{"formula": "WC-type molybdenum monophosphide", "case": "(112̄0) plane strained biaxially by +1.5%", "xc": "PET-OMat-S (machine-learned potential)", "energy relative to the unstrained cell [meV/atom]": 9.521, "mean in-plane stress, positive in tension [GPa]": 6.936}
{"formula": "CuSiAsS", "sg": "R3m, rhombohedral", "xc": "r²SCAN+SOC", "remark": "The undoped crystal's own electrons and holes change the coefficient by 10 μV/K or more up to 10¹⁹ per cm³ at 600 K and up to 10²⁰ at 900 K, and the second set's often at heavier doping and lower temperature too. Those values, of which some even have their sign reversed, hang on the gap, and on giving electrons and holes the same relaxation time. r2SCAN usually makes a gap too narrow. HSE06 gives these bands a gap of 0.99 eV", "undoped Seebeck coefficient with scattering by density of states (300 K) [μV/K]": -456, "undoped Seebeck coefficient with scattering by density of states (600 K) [μV/K]": -263, "undoped Seebeck coefficient with scattering by density of states (900 K) [μV/K]": -196}
{"formula": "PbK₂I₄", "sg": "C2/m, monoclinic", "xc": "HSE06", "density [g/cm³]": 4.153, "mean distance to the nearest neighbour [Å]": 3.347, "lattice constant a [Å]": 15.92, "lattice constant b [Å]": 4.668, "lattice constant c [Å]": 9.994, "β of the conventional cell [°]": 121.4}
{"formula": "NiCo₃", "sg": "P4/mmm, tetragonal", "xc": "r2SCAN", "interband ε2 (3 eV)": 16, "interband ε2 (5 eV)": 4.0}
{"formula": "Cr3MnPd12", "sg": "P4/mmm", "xc": "r2SCAN", "net magnetic moment [μB/atom]": 0.0}
{"formula": "ordered Ta₁.₅Nb₁.₅Sn", "sg": "R32, rhombohedral", "case": "(011̄2) surface", "xc": "r2SCAN", "surface energy [J/m2]": 2.2}
{"formula": "NiZnF₆", "sg": "R3̄, rhombohedral", "xc": "r2SCAN", "density [g/cm³]": 4.46, "energy above competing phases [meV/atom]": -95, "cohesive energy [eV/atom]": 3.44}
{"formula": "Ag₂SrF₄", "sg": "C2/m, monoclinic", "xc": "HSE06", "calculated band gap [eV]": 3.1}